Calculated properties

formula	space group	theory	elastic constant C24 [GPa]	elastic constant C25 [GPa]	elastic constant C26 [GPa]	elastic constant C34 [GPa]	elastic constant C35 [GPa]	elastic constant C36 [GPa]
copper(II) selenate	P1̄	DFT (r2SCAN)	-38.3	-10.3	26.5	-9.4	-2.2	11.5